Simulation summary

Crystal & Symmetry & Case & Theory & Remark & Result \\
\hline
SmTiO3Cl & C2/m & (100) surface, ending in O over TiCl, from the bulk band edges & HSE06 & 4f levels left out & valence band maximum below the vacuum level 8.57 eV \\
(010)-oriented CdGeAsP surface & Cc, monoclinic & CdAs termination above Ge, from the bulk band edges & HSE06 & - & surface electron affinity 4.27 eV \\
BaTi4N6 & Cmcm, orthorhombic & - & r2SCAN shifted to the HSE06 gap & - & calculated onset–gap separation (E_onset − E_gap) 0.23 eV; threshold energy for direct absorption of 10 per micrometer 1.58 eV; direct absorption coefficient at 589 nm 9.9 per μm; maximum theoretical PV efficiency for a 0.5-micrometer-thick absorber (direct absorption only) 25.4 % \\
YCuBC & P4/nmm, tetragonal & - & r2SCAN & - & CIE 1976 lightness 69; a* (CIELAB colour) 6; color parameter b* -1; C*ab 6 \\
Ru3Al5 & Amm2, orthorhombic & same cell size and shape as Ag3Al5 & HSE06 & - & calculated energy gap 0.00 eV \\
C24H38N4NiO4P2S4 & P-1 & - & r2SCAN+rVV10 & - & elastic modulus c44 12.5 GPa; elastic modulus c55 9.0 GPa; elastic modulus c66 6.3 GPa; elastic modulus c14 -2.6 GPa; elastic modulus c15 -1.5 GPa; elastic modulus c16 1.9 GPa \\
triclinic copper(II) tungstate & P-1, triclinic & - & vdW-DF3-opt2 & in its own antiferromagnetic order & magnetic moment per atom 0.00 μB per atom \\
NdCu2Si2 & I4/mmm & - & r2SCAN & - & formation energy -0.63 eV per atom \\
Nb4Pt5Ge5 & I-4, tetragonal & - & r2SCAN & - & calculated energy gap 0.99 eV \\
Na2Zn(SeO4)2·2H2O & P-1, triclinic & - & r2SCAN & - & root mean square displacement (RMSD) of H along the crystallographic a axis at 298 K 0.178 Å; rms vibrational amplitude of H in the b direction at 298 K 0.175 Å; root mean square atomic displacement (H, ∥ c, 298 K) 0.154 Å; root mean square displacement (RMSD) of Se along the crystallographic a axis at 298 K 0.087 Å; rms vibrational amplitude of Se in the b direction at 298 K 0.095 Å; root mean square atomic displacement (Se, ∥ c, 298 K) 0.092 Å \\
ordered Bi2Se0.5S2.5 & C2/m, monoclinic & electrons & HSE06 with spin–orbit coupling & - & absolute Seebeck coefficient S(T = 300 K) at doping level N = 1e+18 cm⁻³ -398 μV K⁻¹; absolute Seebeck coefficient S(T = 300 K) at doping level N = 1e+19 cm⁻³ -205 μV K⁻¹; absolute Seebeck coefficient S(T = 300 K) at doping level N = 1e+20 cm⁻³ -72 μV K⁻¹ \\
NaTiVF6 & C2/c, monoclinic & - & r2SCAN+U & - & formation energy -3.29 eV per atom \\
Na2CdSe2 & P3m1, trigonal & - & r2SCAN+rVV10 shifted to the HSE06 gap & - & calculated onset–gap separation (E_onset − E_gap) 0.10 eV; threshold energy for direct absorption of 10 per micrometer 3.03 eV; direct absorption coefficient at 589 nm 3.9 per μm; maximum theoretical PV efficiency for a 0.5-micrometer-thick absorber (direct absorption only) 28.7 % \\
(001)-oriented ThTe2I2 surface & C2/m, monoclinic & Te termination above 2 I, from the bulk band edges & r2SCAN+rVV10 & - & valence band maximum below the vacuum level 5.58 eV \\
AuGa2Se4 & P-42m & - & r2SCAN+rVV10 & - & average QTAIM atomic volume of Au 25.9 Å³; average QTAIM atomic volume of Ga 14.4 Å³; average QTAIM atomic volume of Se 29.2 Å³ \\
Co8Sn & I4/mmm & double counting: fixed, bands: r2scan, kelvin: 600 & r2SCAN+DMFT at 600 K with a fixed double counting & - & proportion of states on the magnetic ions at the poorer edge of the DMFT band gap, defined as 0 if the gap is absent or set by a broad band 0.00 % \\